Computed values

* SnPb7S2Se2Te4 (space group I4mm): PBEsol (remark: doubtful: the cell and its end members may not have kept one structure) ΔH_mix relative to Pb4SSeTe2 (P4mm) and Sn4SSeTe2 (P4mm) -2.929 meV/atom